Computed values

Calculations on AlIrAgCu (P3m1) with DFT-r2SCAN yield a lowest optical phonon at the zone centre (negative if imaginary) of 59.84 cm⁻¹.